First-principles data

* orthorhombic V2O3F in Amm2, at 300 K: r²SCAN+U lattice thermal conductivity within one 100 nm grain (a) 18 W/(m K), lattice thermal conductivity within one 100 nm grain (b) 11 W/(m K), lattice thermal conductivity within one 100 nm grain (c) 6.2 W/(m K)
* monoclinic Cu2CdGeTe2S2 in C2, at 300 K: r²SCAN lattice thermal conductivity within one 100 nm grain (a) 1.7 W/(m K), lattice thermal conductivity within one 100 nm grain (b) 1.9 W/(m K), lattice thermal conductivity within one 100 nm grain (c) 1.9 W/(m K)
* orthorhombic lanthanum zirconium selenide La2ZrSe5 in Pnma, at 300 K: r²SCAN+rVV10 lattice thermal conductivity within one 100 nm grain (a) 0.94 W/(m K), lattice thermal conductivity within one 100 nm grain (b) 1.6 W/(m K), lattice thermal conductivity within one 100 nm grain (c) 1.4 W/(m K)
* monoclinic sodium titanium chloride Na2Ti3Cl8 in C2/m, at 300 K: r²SCAN+U lattice thermal conductivity within one 100 nm grain (a) 1.5 W/(m K), lattice thermal conductivity within one 100 nm grain (b) 1.6 W/(m K), lattice thermal conductivity within one 100 nm grain (c) 1.2 W/(m K)
* RbMn2Cl5 in Cmcm, at 300 K: r²SCAN+U+rVV10 lattice thermal conductivity within one 100 nm grain (a) 0.92 W/(m K), lattice thermal conductivity within one 100 nm grain (b) 0.78 W/(m K), lattice thermal conductivity within one 100 nm grain (c) 0.87 W/(m K)
* triclinic Y2Cu(SO4)2(TeO3)2 in P-1, at 600 K: r²SCAN lattice thermal conductivity within one 100 nm grain (a) 1.5 W/(m K), lattice thermal conductivity within one 100 nm grain (b) 0.99 W/(m K), lattice thermal conductivity within one 100 nm grain (c) 1.1 W/(m K)
* orthorhombic barium cobalt niobium oxide Ba4CoNbO8 in Cmmm, at 300 K: r²SCAN+U lattice thermal conductivity within one 100 nm grain (a) 3.1 W/(m K), lattice thermal conductivity within one 100 nm grain (b) 2.1 W/(m K), lattice thermal conductivity within one 100 nm grain (c) 3.0 W/(m K)
* double perovskite Sr2CoTeO6, at 600 K: r²SCAN+U lattice thermal conductivity within one 100 nm grain (a) 1.5 W/(m K), lattice thermal conductivity within one 100 nm grain (b) 1.5 W/(m K), lattice thermal conductivity within one 100 nm grain (c) 1.4 W/(m K)